{"compound": "InAl2As2Sb", "space_group": "Imm2", "method": "r²SCAN", "unit cell volume [Å³]": 319.9, "number of formula units Z": 2}
{"compound": "La3CuGeSe7", "space_group": "P63", "method": "r2SCAN+rVV10", "volume of the conventional unit cell [Å³]": 612.2, "number of formula units Z": 2}
{"compound": "CuSn", "space_group": "P6/mmm", "method": "vdW-DF2", "volume of the unit cell (Z = 3) [Å³]": 136.8}
{"compound": "Cs2CuAuCl2Br4", "space_group": "I4/mmm", "method": "MACE-MPA-0 (machine-learned potential)", "unit cell volume (20 atoms) [Å³]": 694.3}
{"compound": "orthorhombic copper monosulfide", "method": "r²SCAN", "unit-cell volume [Å³]": 402.0, "number of formula units Z": 12}
{"compound": "Au2ZnSiTe4", "space_group": "I-42m", "method": "r2SCANh", "unit-cell volume [Å³]": 466.1, "number of formula units Z": 2}
{"compound": "C13H10N4O", "space_group": "P-1", "method": "r2SCAN+rVV10", "volume of the unit cell [Å³]": 517.4, "number of formula units Z": 2}
{"compound": "Rb2ThF6", "space_group": "P-62m", "method": "r²SCAN", "unit cell volume [Å³]": 156.1, "number of formula units Z": 1}
{"compound": "MoW3S6", "space_group": "Pm", "method": "r²SCAN", "unit cell volume (10 atoms) [Å³]": 166.8}
{"compound": "ZrWO5", "space_group": "P1", "method": "GGA-PBE", "conventional cell volume (21 atoms) [Å³]": 307.4, "volume per atom [Å³]": 14.64}
{"compound": "Mg2MoO5", "space_group": "C2", "method": "GGA-PBEsol", "volume of the unit cell [Å³]": 191.6, "number of formula units Z": 2}
{"compound": "W6MoN7", "space_group": "P-6m2", "method": "r²SCAN", "unit-cell volume (Z = 1) [Å³]": 142.5}